Computed values

compound	space group	case	method	remark	result
ordered AlAs0.5P0.5	P-4m2	mobile electrons	HSE06 + spin-orbit coupling	-	maximum power factor divided by relaxation time at 300 K with a Seebeck coefficient magnitude of at least 100 μV/K 2.3 ×10¹⁰ W/(m K² s); maximum power factor divided by relaxation time at 600 K with a Seebeck coefficient magnitude of at least 100 μV/K 11 ×10¹⁰ W/(m K² s); maximum power factor divided by relaxation time at 900 K with a Seebeck coefficient magnitude of at least 100 μV/K 27 ×10¹⁰ W/(m K² s)
AgAl2CuTe4	I-42m	free holes	r²SCAN + spin-orbit coupling	The undoped crystal's own electrons and holes change the coefficient by 10 μV/K or more up to 10¹⁸ per cm³ at 900 K, and the second set's often at heavier doping and lower temperature too. Those values hang on the gap, and on giving electrons and holes the same relaxation time. r2SCAN usually makes a gap too narrow. HSE06 gives these bands a gap of 1.30 eV	maximum power factor divided by relaxation time at 300 K with a Seebeck coefficient magnitude of at least 100 μV/K 5.8 ×10¹⁰ W/(m K² s); maximum power factor divided by relaxation time at 600 K with a Seebeck coefficient magnitude of at least 100 μV/K 24 ×10¹⁰ W/(m K² s)
Sc2SiO5 (scandium monosilicate)	I4_1/amd	mobile electrons	HSE06 + spin-orbit coupling	-	highest power factor normalised by the relaxation time at 300 K 3.6 ×10¹⁰ W/(m K² s); highest power factor normalised by the relaxation time at 600 K 9.8 ×10¹⁰ W/(m K² s); highest power factor normalised by the relaxation time at 900 K 17 ×10¹⁰ W/(m K² s)
CuO6Y3	P-1	mobile electrons	HSE06 + spin-orbit coupling	-	highest power factor normalised by the relaxation time at 300 K 9.4 ×10¹⁰ W/(m K² s); highest power factor normalised by the relaxation time at 600 K 18 ×10¹⁰ W/(m K² s); highest power factor normalised by the relaxation time at 900 K 23 ×10¹⁰ W/(m K² s)
Ba2GeTe2S2	P21/m	electrons	r²SCAN + spin-orbit coupling	The undoped crystal's own electrons and holes change the coefficient by 10 μV/K or more up to 10¹⁸ per cm³ at 900 K, and the second set's often at heavier doping and lower temperature too. Those values hang on the gap, and on giving electrons and holes the same relaxation time. r2SCAN usually makes a gap too narrow. HSE06 gives these bands a gap of 1.49 eV	maximum power factor divided by relaxation time at 300 K with a Seebeck coefficient magnitude of at least 100 μV/K 6.5 ×10¹⁰ W/(m K² s)
Sr2LaBiO6	R-3	holes	r²SCAN + spin-orbit coupling	-	highest power factor normalised by the relaxation time at 300 K 24 ×10¹⁰ W/(m K² s); highest power factor normalised by the relaxation time at 600 K 34 ×10¹⁰ W/(m K² s); highest power factor normalised by the relaxation time at 900 K 37 ×10¹⁰ W/(m K² s)
tetragonal moly disilicide	-	mobile electrons	HSE06 + spin-orbit coupling	-	highest power factor normalised by the relaxation time at 300 K 0.00018 ×10¹⁰ W/(m K² s); highest power factor normalised by the relaxation time at 600 K 0.096 ×10¹⁰ W/(m K² s); highest power factor normalised by the relaxation time at 900 K 0.79 ×10¹⁰ W/(m K² s)
PtS2	R-3m	electrons	HSE06 + spin-orbit coupling	-	highest power factor normalised by the relaxation time at 300 K 32 ×10¹⁰ W/(m K² s); highest power factor normalised by the relaxation time at 600 K 91 ×10¹⁰ W/(m K² s); highest power factor normalised by the relaxation time at 900 K 150 ×10¹⁰ W/(m K² s)